First-principles data

According to the study of a defect in DD-RSH-CAM (with r2SCAN's lattice and size correction), Ni$_{In}$ in brownmillerite In$_{2}$O$_{5}$Sr$_{2}$ in Ima2 has a defect's acceptor level by DD-RSH-CAM, above the valence-band top of 0.98 eV and a defect's deepest level by DD-RSH-CAM, from the nearer band edge of 0.98 eV.
According to r2SCAN+rVV10 with HSE06 band edges, a SnO$_{2}$(100) [P4$_{2}$/mnm]/CaCN$_{2}$(01-12) [R-3m] stack has a valence offset (film less substrate) of -2.06 eV and a conduction offset (film less substrate) of -4.07 eV.
According to PBEsol, Ba$_{2}$K$_{5}$S$_{6}$Y in C2/m has a transverse speed of sound in a polycrystal of 1.608 km/s and an elastic Debye temperature of 166.5 K.
At the r2SCAN+rVV10 level, Pt$_{2}$B(0001) [P6$_{3}$/mmc] on a Mo(111) [Im-3m] substrate shows a work of separation of 4.09 J/m², a shortest distance across of 2.56 Å and a contact potential of 1.45 eV.
At the r2SCAN+rVV10 level, HfO$_{8}$W$_{2}$ in P-3m1 shows an electron density of states mass of 1.9 m_e, an effective density of conduction states at 300 K of 6.5e+19 per cm³, a distance to the next conduction band of 0.00 eV, a hole mass of 4.2 m_e, a hole density of states mass of 13 m_e and an effective density of valence states at 300 K of 1.2e+21 per cm³.
According to r2SCAN+U, orthorhombic PtMgCuO4 in Imma has a nearest neighbours (Cu–O) of 1.98 Å, a nearest neighbours (Mg–O) of 1.98 Å and a nearest neighbours (Pt–O) of 2.02 Å.
At the r2SCAN+U shifted to the HSE06 gap level, Ba$_{2}$CrNbO$_{6}$ in Fm-3m shows an onset of direct absorption at 10 per μm of 4.52 eV, a direct absorption at 589 nm of 0.00 per μm and an efficiency of an ideal solar cell 0.5 μm thick by direct absorption of 0.0 %.
At the r2SCAN+U level, Na4MnO4 in Cmcm shows a net magnetic moment of 0.3 μB/atom.
At the r2SCAN level, Al$_{3}$Ge$_{2}$MnZr$_{3}$ in P-62m shows an elastic constant (C11) of 204 GPa, an elastic constant (C12) of 72.7 GPa, an elastic constant (C13) of 81.6 GPa, an elastic constant (C33) of 231 GPa and an elastic constant (C44) of 109 GPa.
At the PBEsol level, Cd$_{7}$S$_{5}$SeTe in R3m shows a volume of 21 Å³/atom.
At the r2SCAN level, AuZn$_{8}$Zr$_{3}$ in R3m shows a Curie temperature of 215 K, a mean field temperature of 420 K and a magnon bandwidth of 551 meV.
According to r2SCAN+rVV10, amorphous Si oxynitride with 95% N (remark: a learned potential made the glass) has a Cahill-Pohl minimum thermal conductivity at 300 K of 1.6 W/(m K), a Cahill-Pohl minimum thermal conductivity at high temperature of 2.5 W/(m K), a longitudinal speed of sound of 10.1 km/s and a transverse speed of sound of 5.82 km/s.
At the r2SCAN with HSE06 band edges level, F$_{O}$ in Ba$_{2}$LaO$_{6}$Ta in C2/m (site 4i at 0.27 0 0.2) (remark: further charges may be stable) shows a unpaired electrons (charge +1) of 0.00 and a unpaired electrons (charge 0) of 1.
According to r2SCAN shifted to the HSE06 gap, KTb2CuS4 in Cmcm (remark: 4f levels left out) has a calculated onset above band gap of 0.38 eV, an onset of direct absorption at 10 per μm of 3.69 eV, a direct absorption at 589 nm of 0.018 per μm and an efficiency of an ideal solar cell 0.5 μm thick by direct absorption of 10.4 %.
According to r2SCAN+U, CsKNp2O7 in P4/mmm has an energy above hull of 35 meV/atom and a density of 6.53 g/cm³.
At the HSE06 level, Cl$_{O}$ in glassy O-Ga (40 at.% Ga, balance O) (mean over sites) (remark: this method failed its lab check; a learned potential made the glass; only 3 of 6 sites gave a value; often metastable) shows a transition level above valence band (+1/0) of 4.13 eV and a transition level below conduction band (+1/0) of -0.35 eV.